Calculated properties

formula; space group; system; functional; remark; MLIP activation barrier Ea for NH3 dissociation from the gas phase at MLIP-optimized geometries [eV]
LaGe; Pnma; (001) surface; PET-MAD, on structures that it relaxed and DFT didn't; on (001), with the saddle 0.31 eV below the gas; 0.00